formula	space group	theory	total spin moment [μB/formula unit]
NaMg16Zn15Te31F	Cm	HSEsol	0.00
Hg2 O4 Te1	P21/c	r2SCAN+rVV10	0.00